Simulation summary

crystal; symmetry; case; theory; remark; result
Ir2NbAl; No. 123; -; r²SCAN; -; "ω_p (E ∥ a) 6.8 eV; c-axis plasma frequency 6.9 eV"
Pnma HfSi (001) grown on P2/c YTaO4 (010); -; -; r2SCAN+rVV10; -; "shortest film–substrate distance 2.11 Å; interfacial dipole 0.42 eV"
FePb2C6P6; No. 147; -; r2SCAN+rVV10; doubtful; reciprocal of the direction-averaged inverse hole effective mass 0.792 mₑ
Li2Mg2Hg3Al2S9; No. 8; -; HSE; -; calculated direct gap E_g^dir 2.88 eV
dilithium peroxide; No. 187; electron carriers; HSE06 + SOC; -; "highest power factor normalised by the relaxation time at 300 K 13 ×10¹⁰ W/(m K² s); highest power factor normalised by the relaxation time at 600 K 44 ×10¹⁰ W/(m K² s); highest power factor normalised by the relaxation time at 900 K 90 ×10¹⁰ W/(m K² s)"
Y3Ni; No. 62; (010) slab; r²SCAN; -; "ΔE_H* (r2SCAN) -1.19 eV; ΔE_N* (r2SCAN) -2.59 eV; r²SCAN adsorption energy difference ΔE_H* − ΔE_N* 1.40 eV"
ordered In0.5Al0.5P0.875As0.125; No. 6; Ge_In (site 3 of 4), on 1 of 8 sublattice sites; GGA-PBEsol; -; substitution energy 0.97 eV
thallous bromide; No. 63; hole transport; HSE06 + SOC; -; "thermopower at 300 K for a doping level of 1e+18 cm⁻³ 448 μV K⁻¹; thermopower at 300 K for a doping level of 1e+19 cm⁻³ 255 μV K⁻¹; thermopower at 300 K for a doping level of 1e+20 cm⁻³ 94 μV K⁻¹; thermopower at 300 K for a doping level of 1e+21 cm⁻³ 40 μV K⁻¹"
Ta2W2Ir; No. 139; -; GGA-PBEsol; -; enthalpy of formation -0.21 eV per atom
In16Nb15TcO48; No. 146; treated as non-magnetic; r2SCAN+rVV10; -; "density 5.45 g/cm^3; E_coh 5.85 eV per atom"
WMn4Al3; No. 123; -; r²SCAN; -; (ρλ)_max (worst transport axis) 677 ×10⁻¹⁶ Ω m²
ScNi2InN; No. 123; -; GGA-PBEsol; -; enthalpy of formation -0.45 eV per atom